Calculated properties

With r2SCAN meta-GGA, we obtain for SmPdSb2 (space group P4/nmm) a plasma frequency along the a axis of 4.9 eV and an ω_p (E ∥ c) of 2.5 eV.
With r2SCAN meta-GGA, we obtain for YPdAl (space group Pnma) a Drude plasma frequency of 3.5 eV, a ⟨v_F²⟩^(1/2) of 0.45 ×10⁶ m/s, a N_↑(E_F) + N_↓(E_F) of 0.45 per eV per atom, an Eliashberg coupling constant λ of 0.37, a transport electron-phonon coupling constant of 0.37 and a phonon energy at which the cumulative transport electron-phonon coupling reaches half its total of 13 meV.
With r2SCAN meta-GGA, we obtain for CuZrSiP (space group P4/nmm) a plasma frequency along the a axis of 3.7 eV and an ω_p (E ∥ c) of 2.2 eV.
With r2SCAN meta-GGA, we obtain for WNbTa4 (space group P4/mmm) a Drude plasma frequency of 7.2 eV, a ⟨v_F²⟩^(1/2) of 0.58 ×10⁶ m/s, an ω_log of 13 meV, a coupling-weighted RMS phonon energy of 16 meV, a λ⟨(ħω)²⟩ of 190 meV² and a λ-weighted median phonon energy of 14 meV.
With r2SCAN meta-GGA, we obtain for VNb2C2 (space group C2/m) a Drude plasma frequency of 3.8 eV, a ⟨v_F²⟩^(1/2) of 0.42 ×10⁶ m/s, a N_↑(E_F) + N_↓(E_F) of 0.40 per eV per atom, an Eliashberg coupling constant λ of 0.37, a transport electron-phonon coupling constant of 0.38 and a phonon energy at which the cumulative transport electron-phonon coupling reaches half its total of 26 meV.
With r2SCAN meta-GGA, we obtain for ZnY4Te3 (space group Cmmm) a Drude plasma frequency of 2.4 eV, a ⟨v_F²⟩^(1/2) of 0.45 ×10⁶ m/s, an ω_log of 13 meV, a coupling-weighted RMS phonon energy of 15 meV, a λ⟨(ħω)²⟩ of 42 meV² and a λ-weighted median phonon energy of 14 meV.
With PBEsol + SOC, we obtain for MoHfP (space group P-62m) a plasma frequency along the a axis of 1.9 eV and an ω_p (E ∥ c) of 3.1 eV.
With PBEsol + SOC, we obtain for ThPd2Si2 (space group I4/mmm) a plasma frequency along the a axis of 4.2 eV and an ω_p (E ∥ c) of 5.7 eV.
With r2SCAN meta-GGA, we obtain for CaSi3 (space group I4/mmm) a Drude plasma frequency of 4.6 eV, a ⟨v_F²⟩^(1/2) of 0.73 ×10⁶ m/s, a N_↑(E_F) + N_↓(E_F) of 0.28 per eV per atom, an Eliashberg coupling constant λ of 0.52, a transport electron-phonon coupling constant of 0.55 and a phonon energy at which the cumulative transport electron-phonon coupling reaches half its total of 21 meV.
Calculations on Zr4GaC2 (space group Cmcm) with r2SCAN meta-GGA yield a Drude plasma frequency of 3.4 eV, a ⟨v_F²⟩^(1/2) of 0.40 ×10⁶ m/s, a N_↑(E_F) + N_↓(E_F) of 0.45 per eV per atom, an Eliashberg coupling constant λ of 0.37, a transport electron-phonon coupling constant of 0.42 and a phonon energy at which the cumulative transport electron-phonon coupling reaches half its total of 22 meV.
Calculations on Tl2Rh3S2 (space group R-3m) with PBEsol + SOC yield a plasma frequency along the a axis of 2.7 eV and an ω_p (E ∥ c) of 3.1 eV.
With PBEsol + SOC, we obtain for HfY2N3 (space group Immm) a plasma frequency along the a axis of 5.2 eV, a b-axis plasma energy of 5.5 eV and an ω_p (E ∥ c) of 5.2 eV.
Calculations on NiYC (space group P42/mmc) with r2SCAN meta-GGA yield a Drude plasma frequency of 3.7 eV, a ⟨v_F²⟩^(1/2) of 0.46 ×10⁶ m/s, a N_↑(E_F) + N_↓(E_F) of 0.37 per eV per atom, an Eliashberg coupling constant λ of 0.12, a transport electron-phonon coupling constant of 0.12 and a phonon energy at which the cumulative transport electron-phonon coupling reaches half its total of 22 meV.
Calculations on Au2SrSi2 (space group I4/mmm) with PBEsol + SOC yield a plasma frequency along the a axis of 5.3 eV and an ω_p (E ∥ c) of 5.8 eV.
With r2SCAN meta-GGA, we obtain for CoErSi2 (space group Cmcm) a Drude plasma frequency of 4.8 eV, a ⟨v_F²⟩^(1/2) of 0.58 ×10⁶ m/s, a N_↑(E_F) + N_↓(E_F) of 0.42 per eV per atom, an Eliashberg coupling constant λ of 0.47, a transport electron-phonon coupling constant of 0.47 and a phonon energy at which the cumulative transport electron-phonon coupling reaches half its total of 17 meV.
Calculations on CrTaP (space group Pnma) with DFT (PBEsol) yield a majority-spin plasma energy of 1.9 eV, a majority-spin electronic density of states N_↑(E_F) of 0.48 per eV per atom, a λ (majority spin) of 0.58, a majority-spin transport electron-phonon coupling constant of 0.61, a plasma frequency of the minority-spin carriers of 2.7 eV and a Fermi-level DOS of minority-spin electrons of 0.32 per eV per atom.
With PBEsol + SOC, we obtain for pyrite-type PdSb2 a Drude plasma frequency of 2.8 eV, a ⟨v_F²⟩^(1/2) of 0.48 ×10⁶ m/s, a N_↑(E_F) + N_↓(E_F) of 0.30 per eV per atom, an Eliashberg coupling constant λ of 0.29, a transport electron-phonon coupling constant of 0.28 and a phonon energy at which the cumulative transport electron-phonon coupling reaches half its total of 12 meV.
With r2SCAN meta-GGA, we obtain for AlAu4 (space group P213) a Drude plasma frequency of 3.7 eV, a ⟨v_F²⟩^(1/2) of 0.52 ×10⁶ m/s, a N_↑(E_F) + N_↓(E_F) of 0.34 per eV per atom, an Eliashberg coupling constant λ of 0.64, a transport electron-phonon coupling constant of 0.66 and a phonon energy at which the cumulative transport electron-phonon coupling reaches half its total of 6.1 meV.
With r2SCAN meta-GGA, we obtain for PbPt5Si (space group P4/mmm) a plasma frequency along the a axis of 2.7 eV and an ω_p (E ∥ c) of 3.3 eV.
With r2SCAN meta-GGA, we obtain for La2PtAuAl6 (space group P4mm) a plasma frequency along the a axis of 4.2 eV and an ω_p (E ∥ c) of 3.5 eV.
Calculations on PtHo (space group Pnma) with r2SCAN meta-GGA yield a Drude plasma frequency of 4.1 eV, a ⟨v_F²⟩^(1/2) of 0.51 ×10⁶ m/s, a N_↑(E_F) + N_↓(E_F) of 0.52 per eV per atom, an Eliashberg coupling constant λ of 0.28, a transport electron-phonon coupling constant of 0.28 and a phonon energy at which the cumulative transport electron-phonon coupling reaches half its total of 10 meV.
With r2SCAN meta-GGA, we obtain for Al3Nb3C (space group Fd-3m) a Drude plasma frequency of 2.7 eV, a ⟨v_F²⟩^(1/2) of 0.31 ×10⁶ m/s, a N_↑(E_F) + N_↓(E_F) of 0.41 per eV per atom, an Eliashberg coupling constant λ of 0.53, a transport electron-phonon coupling constant of 0.51 and a phonon energy at which the cumulative transport electron-phonon coupling reaches half its total of 20 meV.
Calculations on ZnHf5Sb3 (space group P63/mcm) with r2SCAN meta-GGA yield a Drude plasma frequency of 2.7 eV, a ⟨v_F²⟩^(1/2) of 0.38 ×10⁶ m/s, a N_↑(E_F) + N_↓(E_F) of 0.41 per eV per atom, an Eliashberg coupling constant λ of 0.32, a transport electron-phonon coupling constant of 0.33 and a phonon energy at which the cumulative transport electron-phonon coupling reaches half its total of 12 meV.
Calculations on AlPtNd (space group Pnma) with r2SCAN meta-GGA yield a Drude plasma frequency of 3.3 eV, a ⟨v_F²⟩^(1/2) of 0.37 ×10⁶ m/s, an ω_log of 10 meV, a coupling-weighted RMS phonon energy of 15 meV, a λ⟨(ħω)²⟩ of 120 meV² and a λ-weighted median phonon energy of 9.8 meV.